DFT results

We ran PBEsol on C-type Y2O3 (temperature: 300) and found that its lattice thermal conductivity in its best direction at 300 K by the Boltzmann equation in PBEsol is 12.58 W/(m K), its mean lattice thermal conductivity with one isotope of each element at 300 K by the Boltzmann equation in PBEsol is 12.67 W/(m K), its share of the heat-carrying phonons' scattering that is by four-phonon collisions at 300 K by the Boltzmann equation in PBEsol is 2 % and its free path beyond which half of the heat is carried at 300 K by the Boltzmann equation in PBEsol is 122.5 nm.
We ran PBEsol on CeLa2O5 (R-3m) (temperature: 300) and found that its lattice thermal conductivity in its best direction at 300 K by the Boltzmann equation in PBEsol is 4.74 W/(m K), its lattice thermal conductivity in its worst direction at 300 K by the Boltzmann equation in PBEsol is 3.63 W/(m K), its ratio of the best direction's lattice thermal conductivity to the worst's at 300 K by the Boltzmann equation in PBEsol is 1.30, its mean lattice thermal conductivity with one isotope of each element at 300 K by the Boltzmann equation in PBEsol is 4.37 W/(m K), its mean width of the phonons, as a share of their frequency, in PBEsol at 300 K is 3.1 % and its share of the lattice thermal conductivity that is tunnelling between modes at 300 K by the Boltzmann equation in PBEsol is 9 %.